Simulation summary

| formula | space group | case | functional | remark | formation energy with Fermi level in mid gap [eV] |
|---|---|---|---|---|---|
| ZnBeTe2 (zinc beryllium telluride) | Pmn2_1 | beryllium vacancy (V_{Be}), in the growth that favours it most | r2SCAN+rVV10 with HSE06 band edges | further charges may be stable | -0.04 |
| Ga2TeS2 | I4_1md | sulfur vacancy (V_{S}), in the growth that favours it most | r2SCAN+rVV10 with HSE06 band edges | - | 1.63 |
| In3AsSe6 | P-1 | selenium antisite on the indium site (Se_{In}), site 2i at 0.35 0.64 0.64, in the growth that favours it most | r2SCAN+rVV10 with HSE06 band edges | - | 1.03 |
| BaGeTeO6 | P-6c2 | Er on Ba's site, in the growth that favours it most | r2SCAN with HSE06 band edges | - | 1.58 |
| YGaS3 (yttrium gallium sulfide) | Ama2 | magnesium atom occupying an yttrium lattice site (Mg_{Y}), in the growth that favours it most | r2SCAN+rVV10 with HSE06 band edges | - | 0.31 |
| Li(NH3)BH4 | Pnma | carbon atom occupying a nitrogen lattice site (C_{N}), in equilibrium with the phases into which the crystal would decompose | r2SCAN+rVV10 with HSE06 band edges | - | 2.29 |
| calcium ferrite-type MgAl2O4 | Pnma | aluminum antisite on the magnesium site (Al_{Mg}), in the growth that favours it most | r2SCAN with HSE06 band edges | - | 0.88 |
| Bi2O3 (bismuth oxide) | P2_1/c | nitrogen atom occupying an oxygen lattice site (N_{O}), site 4e at 0.22 0.05 0.34, in the growth that favours it most | r2SCAN with HSE06 band edges | further charges may be stable | 2.60 |
| ZnGa2O4 spinel | - | zinc antisite on the gallium site (Zn_{Ga}), in the growth that favours it most | r2SCAN with HSE06 band edges | further charges may be stable | 0.92 |
| Ge(SeO3)2 | P2_1/c | chlorine atom occupying an oxygen lattice site (Cl_{O}), site 4e at 0.29 0.71 0.59, in the growth that favours it most | r2SCAN with HSE06 band edges | - | 2.48 |
| chalcopyrite ZnSnN2 | - | tin antisite on the zinc site (Sn_{Zn}), in equilibrium with the phases into which the crystal would decompose | r2SCAN with HSE06 band edges | further charges may be stable | -0.64 |
| BiSiSe3 | R-3 | chlorine atom occupying a selenium lattice site (Cl_{Se}), in the growth that favours it most | r2SCAN+rVV10 with HSE06 band edges | - | 0.81 |
| AgCu2AsS4 | I-42m | Si on As's site, in the growth that favours it most | r2SCAN with HSE06 band edges | - | 0.09 |
| tetragonal LaNbO4 | - | native oxygen interstitial (O_{i}), in the growth that favours it most | r2SCAN with HSE06 band edges | - | 1.48 |
| MgSO4 | Pnma | O vacancy, site 8d at 0.12 0.07 0.34, in the growth that favours it most | r2SCAN with HSE06 band edges | further charges may be stable | 0.78 |
| LaSe2 (lanthanum selenide) | P2_1/c | selenium vacancy (V_{Se}), site 4e at 0.5 0.68 0.38, in the growth that favours it most | r2SCAN+rVV10 with HSE06 band edges | further charges may be stable | -0.09 |